Computed values

Crystal & Space group & expt. & Functional & Result \\
\hline
PtI$_2$Br$_2$ & Cmmm, orthorhombic & - & rev-vdW-DF2 & ρ$_{calc}$ 6.64 g/cm^3; signed distance to the hull of all other phases (positive above) 92 meV/atom; density of states at the Fermi energy 0.50 per eV per atom \\
ilmenite-type zinc metasilicate & R$\bar{3}$, rhombohedral & density 5.253 g/cm³ (ilmenite, X-ray density, powder X-ray diffraction) & DFT (PBE) & ρ$_{calc}$ 5.04 g/cm^3; signed distance to the hull of all other phases (positive above) 149 meV/atom; atomization energy per atom 5.12 eV/atom \\
Pt$_4$LaSi & Cmmm, orthorhombic & - & r2SCAN meta-GGA & ρ$_{calc}$ 14.59 g/cm^3; signed distance to the hull of all other phases (positive above) 85 meV/atom; atomization energy per atom 6.20 eV/atom; density of states at the Fermi energy 0.44 per eV per atom \\
GdTe$_2$O$_5$Cl & P4/nmm, tetragonal & - & r2SCAN+rVV10 & ρ$_{calc}$ 6.90 g/cm^3; signed distance to the hull of all other phases (positive above) -10 meV/atom; atomization energy per atom 4.70 eV/atom \\
Rb$_2$SeCl$_6$ & Fm$\bar{3}$m, cubic & density 3.07 g/cm³ (cubic I1_1) & r2SCAN+rVV10 & ρ$_{calc}$ 3.15 g/cm^3; signed distance to the hull of all other phases (positive above) -103 meV/atom; atomization energy per atom 2.77 eV/atom \\
ZnMgNa$_2$N$_2$ & P$\bar{4}$m2, tetragonal & - & r2SCAN meta-GGA & ρ$_{calc}$ 3.50 g/cm^3; signed distance to the hull of all other phases (positive above) 71 meV/atom; atomization energy per atom 2.75 eV/atom \\
Cu$_6$NaCsS$_4$ & R3m, rhombohedral & - & r2SCAN meta-GGA & ρ$_{calc}$ 3.51 g/cm^3; signed distance to the hull of all other phases (positive above) 54 meV/atom; atomization energy per atom 3.61 eV/atom \\
Sn$_2$GaNaS$_6$ & I$\bar{4}$2d, tetragonal & - & r2SCAN meta-GGA & ρ$_{calc}$ 3.18 g/cm^3; signed distance to the hull of all other phases (positive above) 52 meV/atom; atomization energy per atom 3.51 eV/atom \\